Calculated properties

LaYGaSi (#38) was studied in HSE06, where its aggregate shear-wave velocity V_S equals 3.002 km s⁻¹ and its Debye temperature from elastic constants equals 338.4 K.
In₅AlP₃As₃ (#156) was studied in PBEsol, where its aggregate shear-wave velocity V_S equals 2.517 km s⁻¹ and its Debye temperature from elastic constants equals 282.7 K.
Within PET-OMAD-S (machine-learned potential), MgCu₂GeTe₂Se₂ (#42) is found to have an aggregate shear-wave velocity V_S of 1.916 km s⁻¹ and a Debye temperature from elastic constants of 219.2 K.
Within PBEsol, ScSbSe3 (P21/m) is found to have an aggregate shear-wave velocity V_S of 1.685 km s⁻¹ and a Debye temperature from elastic constants of 187.6 K.
Within SevenNet-l3i5 (machine-learned potential), K₂RbAg₃O₆ (#10) is found to have an aggregate shear-wave velocity V_S of 1.868 km s⁻¹ and a Debye temperature from elastic constants of 239.0 K.
Within PBEsol, ordered In₀.₄Ga₀.₂Al₀.₄As (#119) is found to have an aggregate shear-wave velocity V_S of 2.635 km s⁻¹ and a Debye temperature from elastic constants of 299.3 K.
K₂PdS₂ (#36) was studied in HSE06, where its aggregate shear-wave velocity V_S equals 2.101 km s⁻¹ and its Debye temperature from elastic constants equals 239.3 K.
Cs₂AgSb (#63) was studied in GAM, where its aggregate shear-wave velocity V_S equals 0.984 km s⁻¹ and its Debye temperature from elastic constants equals 90.64 K.
Within SevenNet-0 (machine-learned potential), YSc3Ge4 (Cm) is found to have an aggregate shear-wave velocity V_S of 2.070 km s⁻¹ and a Debye temperature from elastic constants of 255.0 K.
La8Bi2SbAs3Te2 (P-1) was studied in PET-OMat-S (machine-learned potential), where its aggregate shear-wave velocity V_S equals 2.100 km s⁻¹ and its Debye temperature from elastic constants equals 216.5 K.